crystal, symmetry, system, theory, remark, surface energy σ [J/m^2]
SrZn2F6, P-31m, "(11-20) surface, 8.0 Å film", optB88-vdW, doubtful: it includes the strain energy of another functional's geometry, 0.7
LiBC₇, "Pnma, orthorhombic", (001) face, r2SCAN+rVV10, -, 0.4
Al₂AgNaO₄, "Pc, monoclinic", (011) face, r2SCAN, may be polar, 1.4
IrRe, "P6̄m2, hexagonal", (101̄1) face, r2SCAN, -, 3.5
Na4LiF5, Immm, (103) surface, r2SCAN, -, 0.5
LaCo9Si4, I4/mcm, (110) surface, r2SCAN, -, 2.1
InCo₂Ta, "Fm3̄m, cubic", "(110) face, 8.6 Å thin film", PBEsol, -, 2.0
Al₃O₃N, "Pnma, orthorhombic", "(100) face, terminated by half a plane of Al₂O₂ over AlON", r2SCAN, -, 2.5